PBEsol run on Ni2In-type magnesium stannide (P63/mmc) finished: unit-cell volume (6 atoms) = 134.5 Å³, volume per atom = 22.42 Å³
PBEsol run on Cu2ZnI4 (P-42m) finished: conventional cell volume = 207.8 Å³, number of atoms in the cell = 7
LDA run on Cr3Si-type AlMo3 finished: unit cell volume = 116.5 Å³, number of formula units Z = 2
r2SCAN run on thallium zinc vanadium oxide (TlZnVO4) (P63) finished: unit-cell volume = 238.3 Å³, number of formula units Z = 2
MACE-MPA-0 (machine-learned potential) run on CdCu2O3 (Cmmm) finished: volume of the conventional unit cell (12 atoms) = 144.9 Å³
MACE-MPA-0 (machine-learned potential) run on ZrMo3 (Immm) finished: volume of the unit cell = 135.7 Å³, number of atoms in the cell = 8, volume per atom = 16.97 Å³
r2SCAN run on Sr3Mg2In3 (Immm) finished: volume of the conventional unit cell (16 atoms) = 481.0 Å³
SevenNet-0 (machine-learned potential) run on lutetium yttrium aluminum oxide (LuYAl2O6) (P-3m1) finished: volume of the conventional unit cell = 117.3 Å³, number of atoms in the cell = 10
rigid-ion Morse (force field) run on SnZrSiGeO8 (Pmmm) finished: cell volume (12 atoms) = 128.1 Å³, volume per atom = 10.68 Å³
r2SCAN run on Ba8Pd3Pt2 (C2/m) finished: volume of the unit cell = 1089 Å³, number of atoms in the cell = 26
PBE run on rubidium tantalum telluride (Rb3TaTe4) (Cmc21) finished: unit-cell volume (32 atoms) = 1453 Å³
r2SCAN run on Mn-Rh-Pt compound Mn2RhPt (I4/mmm) finished: unit-cell volume (Z = 2) = 113.6 Å³